crystal & space group & system & theory & remark & result \\
\hline
NaEuVO4 & Cmcm, No. 63 & - & r2SCAN & - & nearest-neighbour V–O distance 1.71 angstrom; nearest-neighbour Na–O distance 2.35 angstrom; nearest-neighbour Eu–O distance 2.41 angstrom \\
Sr2SnTe2S2 & P21/m, No. 11 & - & r²SCAN+SOC & The undoped crystal's own electrons and holes change the coefficient by 10 μV/K or more up to 10¹⁸ per cm³ at 600 K and up to 10¹⁹ at 900 K, and the second set's often at heavier doping and lower temperature too. Those values, of which some even have their sign reversed, hang on the gap, and on giving electrons and holes the same relaxation time. r2SCAN usually makes a gap too narrow. HSE06 gives these bands a gap of 0.87 eV & intrinsic S at 300 K -288 μV K⁻¹; intrinsic S at 600 K -214 μV K⁻¹; intrinsic S at 900 K -194 μV K⁻¹ \\
CuGeO3 & R-3, No. 148 & T/K = 600 & r2SCAN & - & κph 1.8 W/(m·K); isotopically pure κph 1.8 W/(m·K); lattice thermal conductivity of a polycrystal with 100 nm grains 1.5 W/(m·K); lattice thermal diffusivity 0.79 mm²/s; volumetric heat capacity at constant volume 2.21 MJ/(m³ K); heat-capacity-weighted anharmonic linewidth-to-frequency ratio in percent 4.1 \\
melt-quenched amorphous SiO2-GeO2-SrO (molar ratio 74:16:10) & - & - & r²SCAN+rVV10 & a learned potential made the glass & density 2.787 g/cm³; Young's modulus 65.869 GPa; average coordination number of the cations 4.303; mean bond length 1.791 angstrom; ΔE_form -2.807 eV per atom \\
Sc(BF4)3 & P63/m, No. 176 & - & r2SCAN & - & E_above_hull 3 meV atom⁻¹; atomisation energy per atom 5.38 eV per atom; density 2.86 g/cm³ \\
Ca8CuZn2 & C2/m, No. 12 & - & r2SCAN & - & bulk elastic modulus 24 GPa \\
Mg5S2Se3 & Imm2 & - & mBJ & - & calculated lowest direct band-gap energy E_dir 4.156 eV \\
La2Au2Bi & P4/mbm, No. 127 & - & r²SCAN+rVV10 & - & interband part of Im ε(ω) at a photon energy of 0.5 eV 42; interband part of Im ε(ω) at a photon energy of 0.75 eV 44; interband part of Im ε(ω) at a photon energy of 1 eV 39; interband part of Im ε(ω) at a photon energy of 1.25 eV 30; interband part of Im ε(ω) at a photon energy of 1.5 eV 27; interband part of Im ε(ω) at a photon energy of 2 eV 17 \\